Simulation summary

| formula | symmetry | method | remark | result |
|---|---|---|---|---|
| K8Os3Nb5O24 | Pm-3m | r²SCAN | the magnetic order is undecided | net moment per formula unit 2.37 μB |
| Sr2NiSi | R3m | r²SCAN | the magnetic order is undecided | net magnetic moment 0.13 μB/formula unit |
| MnGe3I8 | R-3m | r2SCAN+U+rVV10 | - | magnetic moment 0.00 μB/formula unit |
| RbAlSiO4 | Pna21 | r²SCAN | - | total magnetic moment per formula unit 0.00 μB |
| RuNbO4 | I-4m2 | AM05 | another spin order may be lower | magnetic moment 0.59 μB per formula unit |
| Heusler Rh2ZrSn | Fm-3m | r²SCAN | - | net magnetic moment 0.00 μB/formula unit |
| SrRhPuO6 | P-31c | r²SCAN | - | net magnetic moment per formula unit 0.00 μB |
| GdLaN2 | R-3m | GGA-PBEsol | - | magnetic moment 7.00 μB per formula unit |
| Nb2Cr3C4 | R-3m | r²SCAN | the magnetic order is undecided | magnetic moment per formula unit 2.13 μB |
| MnPt | P4/mmm | MS-PBEl | - | net magnetic moment per formula unit 0.00 μB |
| LaCr2SiGeC | P4mm | GGA-PBEsol | another spin order may be lower | magnetic moment 0.55 μB/formula unit |
| Au2O(CO3) | P-1 | r2SCAN+rVV10 | - | magnetic moment per formula unit 0.00 μB |